Simulation summary

When BiTh2N2 (I4/mmm) is measured, the density is 10.3 g/cm³ ((Na0.25Bi0.75)2O2Cl type, X-ray density).
Task: estimate the r²SCAN result for BiTh2N2 [#139].
Answer: formation energy relative to the convex hull 0.0 meV/atom, cohesive energy of the solid 6.47 eV/atom, N(E_F) 0.16 per eV per atom, bare linear specific-heat coefficient γ_b 1.85 mJ/(mol K²), volumetric mass density 9.94 g/cm^3 and SOC-corrected formation energy -1.740 eV/atom

Q: What does r²SCAN+U+rVV10 give for Tl3Mn2I8 [#12]?
A: The formation energy relative to the convex hull is 101 meV/atom, the N(E_F) is 0.31 per eV per atom, the bare linear specific-heat coefficient γ_b is 9.5 mJ/(mol K²), the volumetric mass density is 5.34 g/cm^3 and the SOC-corrected formation energy is -0.593 eV/atom.